DFT results

hexagonal LaAuSn (P6_3/mmc) was studied in r²SCAN, where its field gradient's asymmetry (La) equals 0.00, its field gradient Vzz (Sn) equals -8.89 ×10²¹ V/m² and its field gradient's asymmetry (Sn) equals 0.00.
Within r²SCAN, tetragonal Cr3CoIr4 (I4/mmm) is found to have a field gradient's asymmetry (Co) of 0.00.
Within r²SCAN+rVV10, Cs3SbTe4 (I-43m) is found to have a field gradient's asymmetry (Te) of 0.00.
Within r²SCAN, Li2ZnSi (P63/mmc) is found to have a field gradient's asymmetry (Si) of 0.00.